Calculated properties

PBEsol, with the gap widened to HSE06's run on LiBaH3 [Pm-3m], carriers: holes finished: electronic part of the relative permittivity after widening the bandgap to that of HSE06 = 4.5, static relative permittivity ε_r with the bandgap opened to match HSE06 = 14.0
PBEsol, with the gap widened to HSE06's run on Na2CdSiO4 [I-42m] finished: electronic part of the relative permittivity after widening the bandgap to that of HSE06 = 2.7, static relative permittivity ε_r with the bandgap opened to match HSE06 = 5.7
PBEsol, with the gap widened to HSE06's run on K3TlF4 [R3m], carriers: electrons finished: electronic part of the relative permittivity after widening the bandgap to that of HSE06 = 2.4, static relative permittivity ε_r with the bandgap opened to match HSE06 = 14.6
PBEsol, with the gap widened to HSE06's run on CuAu-ordered CuGaS2, carriers: electrons finished: electronic part of the relative permittivity after widening the bandgap to that of HSE06 = 6.9, static relative permittivity ε_r with the bandgap opened to match HSE06 = 9.5